- tetragonal NbZnIn2 [P4/mmm, tetragonal]: PBEsol enthalpy of formation 0.05 eV atom⁻¹
- HgTe0.5Se0.5 [P3221, trigonal], randomly mixed alloy: HSE06 band gap from the valence band maximum to the conduction band edge at M 1.34 eV
- tetragonal AgNi2VS4 [P-42m, tetragonal], +2.4% axial strain in the [110] direction: r2SCAN lowest ω_opt(Γ) (< 0 if imaginary) 56.16 cm⁻¹
- Sc2InO [Cmcm]: r2SCAN shear modulus μ 46 GPa, Young's modulus (Y) 120 GPa
- monoclinic CaRuF5 [C2/c, monoclinic]: r2SCAN TN 1.7 K, T_MFA 5.1 K, paramagnetic Curie–Weiss temperature -4.6 K
- orthorhombic V5Al [Cmmm, orthorhombic]: r2SCAN average V Bader charge 0.06 e, average Al Bader charge -0.30 e
- Ga3AlN4 [Pm], Al vacancy: r2SCAN with HSE06 band edges triple acceptor level (2-/3-) above Ev 2.62 eV, triple acceptor level (2-/3-) below Ec 1.10 eV
- rhombohedral Be2Zn3SSe4 [R3m, rhombohedral]: MACE-MPA-0 (machine-learned potential) lowest ω_opt(Γ) (< 0 if imaginary) 43.11 cm⁻¹